First-principles data

β-BiF3, neutral missing Bi atom, Bi-rich; r2SCAN+rVV10; E_f 10.4 eV
amorphous Ti79Ta21 oxide; r2SCAN+rVV10 (remark: a learned potential made the glass); dielectric constant (electronic part) 5.43; static dielectric constant ε_0 31.5
stannite Cu2ZnSiS4 [I-42m], +1.6% biaxial strain in the (110) plane; r²SCAN; unit cell dimension a 5.234 Å; c-axis length 10.65 Å; crystallographic density D_x 3.970 g/cm^3; nearest-neighbor distance averaged over all atoms 2.218 Å; shortest center-to-vertex distance in the Zn coordination polyhedron 2.353 Å; maximum first-shell bond length around zinc 2.384 Å; vs observed: unstrained Cu2ZnSiS4 (orthorhombic wurtz-stannite, Pmn21): density 3.97 g/cm³ (calculated from X-ray cell)
AgNbS3 [P-1]; r2SCAN+rVV10; density-of-states mass m_d* for holes 1.6 m_0; 300 K effective density of valence-band states N_V 4.9e+19 cm⁻³; energy separation between the two highest valence bands 0.41 eV
PS2ScSe2 [P-1]; r2SCAN+rVV10; average volume per atom 24 Å^3/atom
AgO3V [Cmcm]; r²SCAN; electron band mass 1.50 m_0
Hf2PZr2 [P-3m1]; r²SCAN; wavenumber of the lowest-lying optical phonon at the Brillouin zone centre (negative if imaginary) 61.70 cm⁻¹
MgPd4Pt4 [I4/mmm]; vdW-DF2 (remark: doubtful: it includes the strain energy of another functional's geometry); formation enthalpy -0.2 eV/atom
AlScSe3 [Pnma]; r2SCAN+rVV10; formation enthalpy -1.5 eV/atom
C15H10ClNO2 [P-1]; r2SCAN+rVV10 shifted to the HSE06 gap; n (λ = 589 nm, E at 4° to a) 1.72; principal index of refraction at λ = 589 nm with vibration direction 41° from c 1.85; n(589 nm) at 34° from the b axis 2.20
CsScNpS5 [Cmcm]; r2SCAN+rVV10 shifted to the HSE06 gap; theoretical optical absorption onset relative to E_g 0.36 eV; absorption threshold for vertical transitions at α = 10 μm⁻¹ 2.87 eV; optical absorption coefficient for vertical transitions at a wavelength of 589 nm 1.3 per μm; ideal solar cell efficiency η (thickness L = 0.5 μm, direct absorption) 17.9 %
WTeSe/WS2 vdW heterojunction; r2SCAN+rVV10 with HSE06 band edges; conduction band lineup (WTeSe measured from WS2) -0.100 eV
FeMn2Zn [P4/mmm]; PET-OMat-S (machine-learned potential) (remark: doubtful: it relaxed to a cell whose proportions differ from the given one's by over 8%); wavenumber of the lowest-lying optical phonon at the Brillouin zone centre (negative if imaginary) 145.2 cm⁻¹
Ca2Se4Sn [Cmmm]; r2SCAN+rVV10; maximum directional lattice thermal conductivity at 300 K from the Boltzmann transport equation with r2SCAN 6.41 W/(m·K); κ_L/κ_L,bulk for 50 nm grains at 300 K (r2SCAN+vdW) 66.4 %
NaScSiS4 [P21/m]; r²SCAN; average volume per atom 21 Å^3/atom
CaO6PdY2 [P21/c]; r²SCAN; formation enthalpy -2.7 eV/atom
RhY2Zn [P21/m]; r²SCAN; V_zz(Rh) -5.48 ×10²¹ V/m²; (V_xx − V_yy)/V_zz at the Rh site 0.99; V_zz(Zn) 5.16 ×10²¹ V/m²; (V_xx − V_yy)/V_zz at the Zn site 0.60; magnitude of the Zn quadrupole coupling constant 15.2 MHz; Zn NQR frequency ν_NQR (highest line) 4.31 MHz
C2NV6 [P-31m]; r²SCAN; stiffness matrix element C11 466 GPa; stiffness matrix element C12 186 GPa; stiffness matrix element C13 166 GPa; stiffness matrix element C33 489 GPa; stiffness matrix element C44 151 GPa; stiffness matrix element C15 24.0 GPa
HNbTe2 [R3m]; r2SCAN+rVV10; crystallographic density D_x 7.04 g/cm^3; decomposition energy ΔE_d (compound minus competing phases) -145 meV/atom; cohesive energy 4.09 eV/atom
rhombohedral F3Sc [R-3c], T/K = 300; r²SCAN; κ_L along a in a single 100 nm grain 3.8 W/(m·K); single-grain lattice thermal conductivity κ_l (b axis, 100 nm grain) 3.8 W/(m·K); lattice thermal conductivity along the c axis within a single 100 nm grain 4.2 W/(m·K)
hexagonal BN (0001) covered by RuP2 (010); r2SCAN+rVV10; work per unit area to separate the interface into two free surfaces 0.340 J m-2; closest atomic contact across the interface 3.42 Å; dipole potential step across the interface 0.334 eV
Heusler Rh2MnGe [Fm-3m]; r²SCAN; imaginary part of the interband dielectric function averaged over 800–2500 nm 17.7; average C_abs/V of a small sphere in water (λ = 700–1350 nm) 7.0 μm² per μm³; average C_abs/V of a small sphere in water (λ = 400–700 nm) 14.1 μm² per μm³
a-MgZrO3–4H-SiC interface; r2SCAN with hybrid band edges (remark: a learned potential made the glass); valence band lineup (4H-SiC measured from MgZrO3) 2.373 eV
Ge3PbSe6 [Pm]; LDA; density of states N(E) averaged over approximately E_F ± 0.2 eV 0.354 states/eV per atom